Calculated properties

Compound, Space group, Theory, Result
LaRu2Ge2, I4/mmm, DFT-r2SCAN, unit cell volume (Z = 2) 189.1 Å³
Mg2Cu2BiSb, P-4m2, DFT-r2SCAN, unit-cell volume 246.8 Å³; number of atoms in the cell 12